TaFeP (Pnma) / DFT-r2SCAN / resistivity at 300 K (a): 58 μΩ cm / resistivity at 300 K (b): 38 μΩ cm / resistivity at 300 K (c): 49 μΩ cm
Ba2Zn (I4/mmm) / DFT-r2SCAN / resistivity at 300 K (a): 42 μΩ cm / resistivity at 300 K (c): 54 μΩ cm
FeB-type HfSi (#62) / PBEsol+SOC / resistivity at 300 K (a): 24 μΩ cm / resistivity at 300 K (b): 23 μΩ cm / resistivity at 300 K (c): 27 μΩ cm
BaCuIn3 (I4mm) / DFT-r2SCAN / resistivity at 300 K (a): 14 μΩ cm / resistivity at 300 K (c): 20 μΩ cm
La₃Ru (#62) / DFT-r2SCAN / resistivity at 300 K (a): 360 μΩ cm / resistivity at 300 K (b): 390 μΩ cm / resistivity at 300 K (c): 430 μΩ cm
Y₃Mg₃IrCuAl (#174) / PBEsol+SOC / resistivity at 300 K (a): 97 μΩ cm / resistivity at 300 K (c): 42 μΩ cm
YNiGa₂ (#63) / DFT-r2SCAN / resistivity at 300 K (a): 16 μΩ cm / resistivity at 300 K (b): 27 μΩ cm / resistivity at 300 K (c): 34 μΩ cm
NbPt₂ (#71) / PBEsol+SOC / resistivity at 300 K (a): 7.6 μΩ cm / resistivity at 300 K (b): 14 μΩ cm / resistivity at 300 K (c): 42 μΩ cm